monoclinic Sn2WO7 (space group P21) was studied in r2SCAN+rVV10, where its conventional cell volume (Z = 4) equals 477.6 Å³ and its volume per atom equals 11.94 Å³. Within r2SCAN, CsScBr3 (space group P63/mmc) is found to have a conventional cell volume of 332.5 Å³, a number of atoms in the cell of 10 and a volume per atom of 33.25 Å³. monoclinic Sn4SiGe3 (space group Cm) was studied in PBE, where its conventional cell volume equals 469.6 Å³, its number of formula units Z equals 2 and its volume per atom equals 29.35 Å³. Within r2SCAN, trigonal Cu2Al (space group P-3m1) is found to have a conventional cell volume of 73.98 Å³ and a number of atoms in the cell of 6. FeSi-type RuGe was studied in optB88-vdW, where its conventional cell volume equals 119.0 Å³ and its number of atoms in the cell equals 8. Within PET-MAD-S 1.6 (machine-learned potential), Mg2SSe (space group C2/c) is found to have a conventional cell volume of 611.0 Å³, a number of formula units Z of 8 and a volume per atom of 19.09 Å³. orthorhombic CrMnAs2 (space group Pmc21) was studied in SevenNet-l3i5 (machine-learned potential), where its conventional cell volume equals 117.2 Å³ and its number of formula units Z equals 2. Within PET-MAD-S 1.6 (machine-learned potential), monoclinic Sr6SeSTe4 (space group C2/m) is found to have a conventional cell volume of 827.5 Å³ and a number of formula units Z of 2. cubic Cs2AuI (space group Fm-3m) was studied in PBEsol, where its conventional cell volume (Z = 4) equals 667.3 Å³. Within r2SCAN, trigonal BaBe2(PO4)2 (space group P-3) is found to have a conventional cell volume of 164.8 Å³, a number of formula units Z of 1 and a volume per atom of 12.68 Å³. orthorhombic FeZrF7 (space group Cmme) was studied in r2SCAN+U+rVV10, where its conventional cell volume equals 436.3 Å³ and its number of formula units Z equals 4. Within r2SCAN+rVV10, orthorhombic BaPd2Ga (space group Pmmn) is found to have a conventional cell volume of 185.4 Å³ and a number of atoms in the cell of 8. Within Stillinger-Weber (force field), hexagonal zinc telluride (space group P63mc) is found to have a conventional cell volume (4 atoms) of 113.6 Å³. Within r2SCAN, monoclinic Ni3Co2Pt (space group Pm) is found to have a conventional cell volume of 138.7 Å³ and a number of formula units Z of 2. Within r2SCAN+rVV10, tetragonal CaCuSn (space group P4/nmm) is found to have a conventional cell volume (6 atoms) of 137.2 Å³. Within r2SCAN, Ti2Mo3H2 (space group I4/mmm) is found to have a conventional cell volume (Z = 2) of 167.3 Å³. monoclinic Bi3SbSe6 (space group P21/m) was studied in r2SCAN+rVV10, where its conventional cell volume equals 584.8 Å³ and its number of atoms in the cell equals 20. Within MACE-MPA-0 (machine-learned potential), trigonal Ti3V3C2N4 (space group P3m1) is found to have a conventional cell volume of 110.5 Å³ and a number of atoms in the cell of 12. MgRhN (space group P4/mmm) was studied in r2SCAN+D3(BJ)-ATM, where its conventional cell volume equals 36.29 Å³, its number of atoms in the cell equals 3 and its volume per atom equals 12.10 Å³. Within r2SCAN, rhombohedral La2NiZn (space group R3m) is found to have a conventional cell volume (hexagonal axes) of 309.2 Å³, a number of atoms in the cell of 12 and a volume per atom of 25.77 Å³. Within HSE06, Cs2KRbAu4Se4 (space group Imm2) is found to have a conventional cell volume of 868.3 Å³ and a number of formula units Z of 2. Within HSE06, AuCd-type MoPt is found to have a conventional cell volume (4 atoms) of 59.59 Å³. Within PBEsol, tetragonal CrFePt6 (space group P4/mmm) is found to have a conventional cell volume of 115.1 Å³ and a number of formula units Z of 1. Hf (space group Fm-3m) was studied in PBEsol (remark: doubtful), where its conventional cell volume (4 atoms) equals 85.92 Å³ and its volume per atom equals 21.48 Å³.